First-principles data

Crystal; Symmetry; Method; Result
Ag2GaAlO4; P-3m1; DFT (LDA); cell volume V (8 atoms) 89.41 Å³
Cl4 Li2 Mg1; Cmmm, No. 65; AM05; "cell volume V 280.4 Å³; number of atoms in the cell 14; volume per atom 20.03 Å³"
C2 Mn6 Si1 Sn1; P4/mmm, No. 123; DFT (LDA); "cell volume V 105.8 Å³; number of formula units Z 1; volume per atom 10.58 Å³"
Ge1 Nb1 Ni1; P4/nmm, No. 129; optB86b-vdW; cell volume V (Z = 2) 86.79 Å³